Computed values

- Ba5Ir2O10 (C2221): PBEsol+U (remark: signs depend on the cell's orientation) piezoelectric constant e14 0.07 C/m², piezoelectric constant e25 0.04 C/m², piezoelectric constant e36 0.10 C/m²
- Sr2CaP4 (Fdd2): r²SCAN+rVV10 and r²SCAN (remark: signs depend on the cell's orientation) piezoelectric constant e15 0.11 C/m², piezoelectric constant e24 0.07 C/m², piezoelectric constant e31 0.09 C/m², piezoelectric constant e32 0.09 C/m², piezoelectric constant e33 -0.04 C/m²
- beta-lanthanum scandium borate: DFT-r2SCAN (remark: signs depend on the cell's orientation) piezoelectric constant e11 -0.97 C/m², piezoelectric constant e14 0.43 C/m²
- MgIn2HfO6 (R3): DFT-r2SCAN (remark: signs depend on the cell's orientation) piezoelectric constant e11 -0.14 C/m², piezoelectric constant e14 0.26 C/m², piezoelectric constant e15 -0.29 C/m², piezoelectric constant e22 -0.02 C/m², piezoelectric constant e31 -0.16 C/m², piezoelectric constant e33 -0.79 C/m²